Simulation summary

Q: What does DFT (PBE) give for AlMgLuC2 in P-4m2, tetragonal?
A: The cell volume is 75.27 Å³ and the number of atoms in the cell is 5.

Q: What does DFT (PBEsol) give for Al4AsSb3 in P-4m2, tetragonal?
A: The cell volume is 221.1 Å³ and the number of formula units Z is 1.

Task: estimate the SevenNet-l3i5 (machine-learned potential) result for ordered In0.8Al0.2As in R3m, rhombohedral.
Answer: cell volume (hexagonal axes) 852.5 Å³ and number of atoms in the cell 30

Task: estimate the GFN1-xTB (tight binding) result for hcp rhodium.
Answer: cell volume (2 atoms) 28.73 Å³

Task: estimate the r2SCAN meta-GGA result for NaK2H3Cl6 in C2/m, monoclinic.
Answer: cell volume 667.4 Å³ and number of formula units Z 2

Q: What does MACE-MPA-0 (machine-learned potential) give for CuSr2O2ClBr in I4mm, tetragonal?
A: The cell volume (14 atoms) is 278.3 Å³.

Task: estimate the r²SCAN+rVV10 result for TlS in P-62m.
Answer: cell volume (Z = 6) 345.8 Å³

Task: estimate the SevenNet-l3i5+D3(BJ) (machine-learned potential) result for BaCaLaNbO6 in Cm.
Answer: cell volume 306.3 Å³ and number of formula units Z 2

Q: What does HSE06 hybrid DFT give for Ga4CuLi3Si8O24 in C2, monoclinic?
A: The cell volume (80 atoms) is 823.2 Å³.

Task: estimate the DFT (PBEsol) result for Cs4H3Br in Pmmm, orthorhombic.
Answer: cell volume (Z = 1) 290.3 Å³

Task: estimate the r2SCAN meta-GGA result for GaInAl2N4 in I-4, tetragonal.
Answer: cell volume 188.7 Å³ and number of formula units Z 2

Task: estimate the r²SCAN+rVV10 result for VO(PO4) in P4/nmm.
Answer: cell volume (Z = 2) 158.1 Å³ and volume per atom 11.29 Å³

Task: estimate the PET-OMat-S (machine-learned potential) result for Pt4GeSi in C2/m, monoclinic.
Answer: cell volume 197.0 Å³ and number of formula units Z 2

Q: What does DFT (PBEsol) give for GaAl2N3 in P-3m1?
A: The cell volume (Z = 1) is 51.95 Å³.

Q: What does r²SCAN+rVV10 give for C13H10Cl2O3 in P-1, triclinic?
A: The cell volume (56 atoms) is 585.8 Å³ and the volume per atom is 10.46 Å³.

Task: estimate the DFT (PBEsol) result for Au4CoRu4 in I4/mmm, tetragonal.
Answer: cell volume 265.3 Å³ and number of atoms in the cell 18

Task: estimate the r2SCAN meta-GGA result for InZnCsCl6 in P312, trigonal.
Answer: cell volume 287.7 Å³, number of atoms in the cell 9 and volume per atom 31.97 Å³

Task: estimate the PET-MAD-S 1.6 (machine-learned potential) result for rutile-type zirconia in P4_2/mnm, tetragonal.
Answer: cell volume 77.16 Å³ and number of atoms in the cell 6

Task: estimate the r2SCAN meta-GGA result for Cd2Ba2Sb2O in I4/mmm, tetragonal.
Answer: cell volume (14 atoms) 408.0 Å³ and volume per atom 29.14 Å³

Q: What does HSE06+D3(BJ) give for tantalum dioxide in Fmm2, orthorhombic?
A: The cell volume is 145.1 Å³ and the number of formula units Z is 4.

Task: estimate the r²SCAN+rVV10 result for SnZr3O8 in I-42m, tetragonal.
Answer: cell volume 271.2 Å³ and number of atoms in the cell 24

Q: What does RPBE give for InB6Sb7 in R3m, rhombohedral?
A: The cell volume (hexagonal axes, Z = 3) is 920.7 Å³.

Q: What does r2SCAN meta-GGA give for Sc2La2Si2B in I4/mmm, tetragonal?
A: The cell volume is 332.8 Å³ and the number of formula units Z is 2.

Task: estimate the r2SCAN meta-GGA result for SnTh2C2 in C2/c, monoclinic.
Answer: cell volume 442.6 Å³, number of formula units Z 4 and volume per atom 22.13 Å³